Calculated properties

PET-OMat-S (machine-learned potential) run on Bi5Sn2Ba4 [P2/m] finished: unit cell volume (11 atoms) = 429.6 Å³
B3LYP run on cubic perovskite ZrBaO3 finished: cell volume V (Z = 1) = 75.80 Å³, volume per atom = 15.16 Å³
DFT (PBE) run on Mn2Gd2I [P63/mmc] finished: unit-cell volume (Z = 2) = 241.9 Å³
DFT (r2SCAN) run on GaNi3Mn2 [P-3m1] finished: cell volume V = 145.7 Å³, number of atoms in the cell = 12
PET-OMat-S+D3(BJ) (machine-learned potential) run on Ga2AlScN4 [Pm] finished: volume of the unit cell = 95.25 Å³, number of atoms in the cell = 8
r2SCAN+D3(BJ) run on Ga2IBr [C2/m] finished: unit cell volume (16 atoms) = 549.1 Å³
PET-OMat-S (machine-learned potential) run on ZrTi2CdIn2 [I4/mmm] finished: volume of the unit cell = 482.6 Å³, number of atoms in the cell = 24
DFT (r2SCAN) run on YLi5S4 [Immm] finished: unit cell volume (Z = 2) = 369.6 Å³
rVV10 run on GeSeS [P2/m] finished: cell volume V (6 atoms) = 132.7 Å³
rev-vdW-DF2 run on hexagonal CdH2O2 finished: unit-cell volume (Z = 1) = 50.18 Å³, volume per atom = 10.04 Å³
DFT (PBEsol) run on Cu3Au-type Ir3Ta finished: cell volume V = 58.50 Å³, number of formula units Z = 1
AM05 run on wurtzite AlSb finished: cell volume (4 atoms) = 118.7 Å³, volume per atom = 29.68 Å³
rigid-ion Morse (force field) run on ZnCaO2 [Cmcm] finished: unit cell volume = 198.0 Å³, number of formula units Z = 4
DFT (r2SCAN) run on InCuEr [P-62m] finished: conventional cell volume (Z = 3) = 182.5 Å³, volume per atom = 20.28 Å³
PBE+D3(BJ) run on B1 KBr finished: unit cell volume = 281.0 Å³, number of atoms in the cell = 8, volume per atom = 35.13 Å³
PET-OMat-S (machine-learned potential) run on Fe2Ni [P-3m1] finished: unit-cell volume = 34.17 Å³, number of atoms in the cell = 3
HSEsol run on cotunnite-type ThS2 finished: conventional cell volume = 261.2 Å³, number of atoms in the cell = 12
DFT (PBE) run on HfTe2O6 [P21/c] finished: unit cell volume (Z = 2) = 344.9 Å³
DFT (r2SCAN) run on ZnNbZr [I4mm] finished: volume of the unit cell = 109.3 Å³, number of formula units Z = 2
PET-OMat-S (machine-learned potential) run on GaRhLi2 [F-43m] finished: unit-cell volume (16 atoms) = 215.9 Å³
MACE-MPA-0 (machine-learned potential) run on Cu5Co [C2/m] finished: cell volume V (12 atoms) = 141.9 Å³
DFT (PBEsol) run on YGe3 [Cmcm] finished: unit-cell volume (16 atoms) = 320.3 Å³
r2SCAN+rVV10 run on IrLa4TeSe2 [P2/m] finished: unit cell volume (8 atoms) = 237.4 Å³
DFT (LDA) run on MgCu2 [Fd-3m] finished: cell volume = 320.2 Å³, number of atoms in the cell = 24
DFT (r2SCAN) run on Sm3Ni6Sb5 [P-6] finished: unit cell volume = 1119 Å³, number of formula units Z = 4
hybrid DFT (HSE06) run on YbHO2 [P21/m] finished: unit cell volume (8 atoms) = 82.01 Å³, volume per atom = 10.25 Å³
r2SCAN+D3(BJ)-ATM run on KRbTeSe [P3m1] finished: cell volume V = 160.3 Å³, number of atoms in the cell = 4
DFT (PBEsol) run on Li5Mg3Pd5Ge5 [R3m] finished: volume of the unit cell (hexagonal axes, 54 atoms) = 827.8 Å³, volume per atom = 15.33 Å³
DFT (r2SCAN) run on Ga5AgLa6 [Immm] finished: volume of the conventional unit cell (24 atoms) = 651.4 Å³
PET-OMAD-S+D3(BJ) (machine-learned potential) run on Al3InAsSb3 [R3m] finished: conventional cell volume (hexagonal axes) = 666.9 Å³, number of formula units Z = 3
DFT (r2SCAN) run on CdZnPtPd3 [I4/mmm] finished: unit cell volume = 367.1 Å³, number of atoms in the cell = 24
r2SCAN+rVV10 run on KSi3P2 [C2/m] finished: unit cell volume (Z = 4) = 530.6 Å³